{"formula": "FeHCl6", "sg": "C2/m", "case": "at 2 GPa", "xc": "v2-sregTM", "highest spin magnetic moment among all atomic sites [μ_B]": 2.211}
{"formula": "Na2O8P2RbSc", "sg": "P-3m1, no. 164", "xc": "G0W0 with spin-orbit coupling", "computed energy band gap [eV]": 8.0}
{"formula": "NbSe3(001) [P21/m]/Tl(10-11) [P63/mmc] interface", "xc": "r2SCAN+rVV10", "interfacial work of separation [J m-2]": 0.74, "minimum distance across the interface d_min [angstrom]": 2.95, "work function of NbSe3 minus that of Tl [eV]": 1.68}
{"formula": "ordered Ba0.5Sr0.5As3(100) surface", "sg": "Cm, no. 8", "case": "terminated by 2 As over Sr", "xc": "r2SCAN+rVV10", "work function Φ [eV]": 3.6}
{"formula": "BrSeV", "sg": "P21/m, no. 11", "xc": "revTPSS", "magnetic moment per atom [μ_B/atom]": 0.7}
{"formula": "ILaPt", "sg": "P-3m1, no. 164", "xc": "r2SCAN+D3(BJ)", "formation energy per atom [eV atom⁻¹]": -1.6}
{"formula": "L10 CoNi", "xc": "DFT-r2SCAN", "interband imaginary permittivity ε″ at 3 eV": 16, "interband imaginary permittivity ε″ at 5 eV": 4.0}
{"formula": "TiTa(PO4)3", "sg": "R3c", "xc": "DFT-r2SCAN", "computed minimum direct band gap [eV]": 3.47, "bandgap calculated with spin–orbit coupling (SOC) [eV]": 3.45}
{"formula": "Au4Ga2In", "sg": "R-3m, no. 166", "xc": "DFT-r2SCAN", "first-neighbor distance r(Au–Ga) [angstrom]": 2.56, "shortest Au–Au bond length [angstrom]": 2.85, "first-neighbor distance r(Au–In) [angstrom]": 2.85}
{"formula": "amorphous Si64B18Mg18 oxide", "xc": "r2SCAN with HSE06's shift", "remark": "a learned potential made the glass", "computed band gap energy by the Tauc method [eV]": 6.890, "real part of the refractive index at 633 nm": 1.497}
{"formula": "β-europium(II) orthosilicate", "xc": "DFT-r2SCAN", "electron effective mass along a direction 24° from [101] [m₀]": 0.44, "electron effective mass along a direction 15° from [10−1] [m₀]": 0.50, "electron effective mass along [010] [m₀]": 0.54}
{"formula": "8H-zinc monosulfide", "case": "zinc monovacancy (V_Zn), growth environment in which the defect forms most readily, lattice site 2b (1/3, 2/3, 0.12)", "xc": "r2SCAN with HSE06 band edges", "remark": "further charges may be stable", "defect formation energy E^f for a mid-gap Fermi level [eV]": 1.10}
{"formula": "Ag2Al2S3Se", "sg": "C2, no. 5", "case": "neutral selenium monovacancy (V_Se), Se-rich conditions", "xc": "DFT-r2SCAN", "formation energy E_f [eV]": 2.9}
{"formula": "AuCu2Mg3Y3", "sg": "P-62m, no. 189", "xc": "DFT-r2SCAN", "N(EF) with SOC [per eV per atom]": 0.81}
{"formula": "1T-titanium(IV) telluride", "sg": "P-3m1, no. 164", "case": "+3% shear deformation between [1-100] and [11-20]", "xc": "r2SCAN+D3(BJ)", "electronic density of states near the Fermi level (within about 0.2 eV) [states/eV per atom]": 0.426, "average electron speed at the Fermi level [10⁵ m/s]": 4.007, "total energy per atom referenced to zero strain [meV/atom]": 2.292, "shear component of the stress tensor [GPa]": 0.933}
{"formula": "InP", "case": "Pt migration by the interstitial mechanism, zinc-blende, charge 0", "xc": "DFT-HSE06", "3D migration barrier [eV]": 0.91}
{"formula": "Cl4Cu2Hg", "sg": "P-42m, no. 111", "xc": "DFT-HSE06", "computed energy band gap [eV]": 1.5}
{"formula": "Mg4Cu5Zn", "sg": "P4/mmm", "xc": "DFT-r2SCAN", "450 nm reflectance [%]": 76, "550 nm reflectance [%]": 72, "633 nm reflectance [%]": 73, "650 nm reflectance [%]": 71}
{"formula": "ThAgPO", "sg": "P4/nmm", "xc": "DFT-r2SCAN", "remark": "without LO-TO splitting", "maximum zone-center phonon frequency (no LO-TO splitting) [cm-1]": 447}
{"formula": "Ca3In2", "sg": "P42/mnm, no. 136", "xc": "DFT-r2SCAN", "EFG tensor eigenvalue Vzz for In [×10²¹ V/m²]": 7.24, "asymmetry parameter of the electric field gradient at In": 0.23, "modulus of the indium nuclear quadrupole coupling e²Qq/h [MHz]": 135, "position of the highest-frequency peak in the indium NQR spectrum [MHz]": 22.4}
{"formula": "As2LaP3", "sg": "P21/m, no. 11", "case": "arsenic monovacancy (V_As), in the growth environment that most promotes this defect", "xc": "r2SCAN with HSE06 band edges", "charge-state 0 formation energy (EF at the VB maximum) [eV]": 0.99, "charge-state -1 formation energy (EF at the VB maximum) [eV]": 1.01}
{"formula": "GePtZr", "sg": "Pnma, no. 62", "xc": "HSE06 with spin–orbit coupling", "undoped electrical conductivity over relaxation time at room temperature [×10¹⁸ per Ω m s]": 18, "undoped electrical conductivity over relaxation time at 600 K [×10¹⁸ per Ω m s]": 21, "undoped electrical conductivity over relaxation time at 900 K [×10¹⁸ per Ω m s]": 27}
{"formula": "rubidium hexafluorotungstate(V)", "sg": "R-3, no. 148", "case": "cell parameters taken from RbCrF6", "xc": "PET-OMat-S (machine-learned potential)", "remark": "without LO-TO splitting", "maximum zone-center phonon frequency (no LO-TO splitting) [cm-1]": 640}
{"formula": "AuCu2In2Sb", "sg": "R-3m, no. 166", "xc": "LDA (VWN)", "electronic density of states near the Fermi level (within about 0.2 eV) [states/eV per atom]": 0.315}